DFT results

crystal & symmetry & case & theory & relative coherence contribution to the lattice thermal conductivity at 300 K (BTE, r2SCAN, one element's mass changed) [%] & four-phonon scattering fraction for heat-carrying modes at 300 K from the Boltzmann transport equation with r2SCAN and an altered atomic mass for one element [%] & mean free path Λ50 at which the normalized cumulative κ_lat reaches 0.5 (r²SCAN BTE, one element's mass modified, T = 300 K) [nm] & BTE-calculated LTC along the a axis at 300 K using r2SCAN with one element assigned a different mass [W/(m·K)] & κL along b at 300 K (r2SCAN, phonon BTE, modified mass for one element) [W/(m·K)] & κph ∥ c (300 K, phonon BTE, DFT-r2SCAN, modified mass for one element) [W/(m·K)] \\
\hline
MgSb2O6 & P42/mnm & temperature: 300, mass of: Mg, mass: 65.4 & Boltzmann equation in r2SCAN, with Mg's mass set to 65.4 & 1.05 & 3.0 & 101.1 & 29.42 & 29.42 & 34.85 \\